DFT results

Crystal; Space group; Method; Result
MgNiPdZn; F-43m; r2SCAN meta-GGA; "states at the Fermi level per eV per atom of its element (Ni 3d) 0.66; states at the Fermi level per eV per atom of its element (Pd 4d) 0.24; states at the Fermi level per eV per atom of its element (Zn 3d) 0.007"
La2Pd5Zn3; Ibam; r2SCAN meta-GGA; "states at the Fermi level per eV per atom of its element (La 5d) 0.81; states at the Fermi level per eV per atom of its element (La 4f) 0.10; states at the Fermi level per eV per atom of its element (Pd 4d) 0.18; states at the Fermi level per eV per atom of its element (Zn 3d) 0.008"
inverse Heusler RuFe₂Ge; -; r2SCAN meta-GGA; "states at the Fermi level per eV per atom of its element (Fe 3d) 0.66; states at the Fermi level per eV per atom of its element (Ru 4d) 0.63; states at the Fermi level per eV per atom of its element (Ge 4s) 0.013; states at the Fermi level per eV per atom of its element (Ge 4p) 0.14"
AuLa₃Te₂; No. 12; r2SCAN+rVV10; "states at the Fermi level per eV per atom of its element (La 5d) 1.27; states at the Fermi level per eV per atom of its element (La 4f) 0.13; states at the Fermi level per eV per atom of its element (Au 5d) 0.058; states at the Fermi level per eV per atom of its element (Te 5s) 0.010; states at the Fermi level per eV per atom of its element (Te 5p) 0.11"
In₂PdBa₈; No. 12; r2SCAN meta-GGA; "states at the Fermi level per eV per atom of its element (Ba 5d) 0.37; states at the Fermi level per eV per atom of its element (Pd 4d) 0.041; states at the Fermi level per eV per atom of its element (In 5s) 0.009; states at the Fermi level per eV per atom of its element (In 5p) 0.44"
ZrPd6Sn; P4/mmm; r2SCAN meta-GGA; "states at the Fermi level per eV per atom of its element (Zr 4d) 0.23; states at the Fermi level per eV per atom of its element (Pd 4d) 0.098; states at the Fermi level per eV per atom of its element (Sn 5s) 0.025; states at the Fermi level per eV per atom of its element (Sn 5p) 0.39"
Yb₃SbIBr₂; No. 123; r2SCAN+rVV10; "states at the Fermi level per eV per atom of its element (Yb 5d) 0.013; states at the Fermi level per eV per atom of its element (Yb 4f) 0.22; states at the Fermi level per eV per atom of its element (Sb 5s) 0.00; states at the Fermi level per eV per atom of its element (Sb 5p) 0.014; states at the Fermi level per eV per atom of its element (I 5p) 0.002; states at the Fermi level per eV per atom of its element (Br 4p) 0.002"
Ca3Pd3Ge; Cmcm; r2SCAN meta-GGA; "states at the Fermi level per eV per atom of its element (Ca 3d) 0.41; states at the Fermi level per eV per atom of its element (Pd 4d) 0.26; states at the Fermi level per eV per atom of its element (Ge 4s) 0.077; states at the Fermi level per eV per atom of its element (Ge 4p) 0.78"